* Ag2GeTe2Se (Imm2), (010) surface: r2SCAN meta-GGA (r2SCAN) adsorption energy for *O 1.579 eV, ΔE_OOH* (r2SCAN) 4.01 eV, r2SCAN adsorption energy of O relative to that of OOH -2.43 eV
* FeB (iron monoboride) (Cmcm, No. 63), (111) facet, slab: large: r2SCAN meta-GGA (r2SCAN) adsorption energy for *O -0.74 eV